Simulation summary

compound & space group & theory & result \\
\hline
Li4NpTa3N8 & R-3m & DFT-r2SCAN & energy above the hull (EAH) 84 meV per atom; cohesive energy per atom 5.74 eV per atom; total density of states (TDOS) at E_F 0.17 per eV per atom; Sommerfeld constant without mass enhancement 6.2 mJ/(mol K²); D_calc 8.69 g cm⁻³; formation energy with SOC -1.201 eV per atom \\
Ir2RhMn & #139 & DFT-r2SCAN & energy above the hull (EAH) 21 meV per atom; cohesive energy per atom 5.96 eV per atom; total density of states (TDOS) at E_F 1.03 per eV per atom; Sommerfeld constant without mass enhancement 9.72 mJ/(mol K²); D_calc 16.24 g cm⁻³; formation energy with SOC -0.237 eV per atom \\
GdFr2F6 & #189 & DFT-r2SCAN & energy above the hull (EAH) 62 meV per atom; total density of states (TDOS) at E_F 1.04 per eV per atom; Sommerfeld constant without mass enhancement 22.05 mJ/(mol K²); D_calc 6.73 g cm⁻³ \\
YRhGe2 & R-3m & DFT-r2SCAN & energy above the hull (EAH) 76 meV per atom; cohesive energy per atom 5.15 eV per atom; total density of states (TDOS) at E_F 0.42 per eV per atom; Sommerfeld constant without mass enhancement 3.92 mJ/(mol K²); D_calc 7.53 g cm⁻³ \\